DFT results

compound & space group & method & cell volume [Å³] & number of formula units Z \\
\hline
In$_{3}$GaN$_{2}$As$_{2}$ & Cmm2 & rev-vdW-DF2 & 332.3 & 2 \\